Computed values

formula	symmetry	expt.	method	result
Sn(SeO4)2	C2/c	-	r2SCAN+rVV10	shear modulus 15 GPa; Young's modulus (Y) 37 GPa
γ-BaAlF5	-	BaAlF5 (α, orthorhombic, P212121): density = 4.53 g/cm³ (powder)	r²SCAN	shear modulus 24.8 GPa; Young's modulus (Y) 65.5 GPa; ν 0.32; theoretical density 4.59 g/cc; incompressibility K 57.2 GPa; A^U 0.55
Mg2Sn3O8	P63mc, hexagonal	-	r²SCAN	shear modulus 63 GPa; Young's modulus (Y) 163 GPa
Ta3C	R-3m, rhombohedral	-	r²SCAN	shear modulus 52.7 GPa; Young's modulus (Y) 147 GPa; ν 0.40; theoretical density 15.3 g/cc; incompressibility K 243 GPa; A^U 61
CaYMgIn	F-43m, cubic	-	r²SCAN	shear modulus 29.2 GPa; Young's modulus (Y) 71.5 GPa; ν 0.23; theoretical density 4.03 g/cc; incompressibility K 43.5 GPa; A^U 1.8
TlBaCaY(C2O4)4·8H2O	I-4, tetragonal	-	r2SCAN+rVV10	shear modulus 9 GPa; Young's modulus (Y) 24 GPa
YPdSb2	P4/nmm, tetragonal	-	r²SCAN	shear modulus 29.7 GPa; Young's modulus (Y) 78.5 GPa; ν 0.32; theoretical density 7.74 g/cc; incompressibility K 73.8 GPa; A^U 0.05
TaMo2C2	P-3m1, trigonal	-	r²SCAN	shear modulus 167 GPa; Young's modulus (Y) 425 GPa
HfTaCP	P-6m2, hexagonal	-	PBEsol	shear modulus 155 GPa; Young's modulus (Y) 381 GPa
Sr5SnTe6	C2/m, monoclinic	-	r2SCAN+rVV10	shear modulus 23.0 GPa; Young's modulus (Y) 57.4 GPa; ν 0.25; theoretical density 5.04 g/cc; incompressibility K 37.8 GPa; A^U 1.4
FeTi5(PO4)6	P1, triclinic	-	r2SCAN+U	shear modulus 35.2 GPa; Young's modulus (Y) 96.9 GPa; ν 0.38; theoretical density 3.25 g/cc; incompressibility K 127 GPa; A^U 1.7
Hf2Ti2Pd	I4/mmm	-	r²SCAN	shear modulus 46 GPa; Young's modulus (Y) 123 GPa
RhPSe	P21/c, monoclinic	RhPSe (pyrite-type derivative): density = 7.26 g/cm³ (298 K, ordered, X-ray density)	r²SCAN	shear modulus 87.6 GPa; Young's modulus (Y) 219 GPa; ν 0.25; theoretical density 6.91 g/cc; incompressibility K 146 GPa; A^U 0.54
IrAsTe	P213, cubic	IrAsTe (pyrite-type derivative): density = 11.19 g/cm³ (298 K, X-ray density)	r²SCAN	shear modulus 102 GPa; Young's modulus (Y) 251 GPa; ν 0.23; theoretical density 11 g/cc; incompressibility K 152 GPa; A^U 0.20
ordered Sn0.75Ge0.25O2	Immm, orthorhombic	-	r²SCAN	shear modulus 102 GPa; Young's modulus (Y) 264 GPa; ν 0.29; theoretical density 6.77 g/cc; incompressibility K 208 GPa; A^U 1.9
TlAgSnF6	P312	-	r²SCAN	shear modulus 4.9 GPa; Young's modulus (Y) 13.9 GPa; ν 0.41; theoretical density 5.24 g/cc; incompressibility K 18.7 GPa; A^U 7.4